First-principles data

Tl2Bi8S13 (C2/m) by r2SCAN+rVV10 -> calculated band gap 1.17 eV
AlAsGeSe (P3m1), in the unit cell of AlAsSiSe by HSE06+D3 -> calculated smallest valence-to-conduction band gap at the same k-point 2.230 eV
cubic SrTiO3 (Pm-3m), interstitial H by r2SCAN with HSE06 band edges (remark: The perfect crystal gains by a distortion that a defect or a carrier set off in another calculation, so it is probably unstable at 0 K, and these numbers are for the undistorted form) -> donor level (+/0) above E_v 3.34 eV, donor level (+/0) below E_c 0.00 eV
C18H13NO2 (P-1) by r2SCAN+rVV10 -> N 2p orbital occupancy per atom 3.1, mean energy of the filled nitrogen 2p states measured from the valence band edge -5.70 eV
TlSeS (C2) by r2SCAN+rVV10 -> E above hull 40 meV per atom, atomization energy per atom 2.92 eV/atom, mass density 6.51 g/cc, heat of formation with spin-orbit effects included -0.160 eV/atom
Sr-Pd-In compound SrPd2In (Pmma) by WC (remark: doubtful: it includes the strain energy of another functional's geometry) -> energy relative to the P63/mmc phase 10.31 meV per atom
Cr-Ni-Rh compound Cr2NiRh5 (I4/mmm) by r²SCAN -> logarithmic volume derivative of the magnetic moment 2.18, bulk modulus (K) 209 GPa
Mg3SeS2 (Immm), at 300 K by r²SCAN -> intragrain lattice thermal conductivity along a for a grain size of 100 nm 4.2 W/m-K, lattice thermal conductivity along the b axis within a single 100 nm grain 3.8 W/m-K, grain-interior phonon thermal conductivity parallel to c at 100 nm grain size 3.2 W/m-K